First-principles data

Si2Sb2O (No. 139); MACE-MPA-0 (machine-learned potential); unit cell volume (Z = 2) 273.5 Å³
PtNb2S4Se2 (No. 12); BEEF-vdW; unit-cell volume (18 atoms) 399.5 Å³
Hf6MnSb2 (No. 189); DFT-r2SCAN; unit-cell volume 188.0 Å³; number of formula units Z 1
NaVBr3 (Cmcm); r2SCAN+rVV10; cell volume 570.0 Å³; number of formula units Z 4; volume per atom 28.50 Å³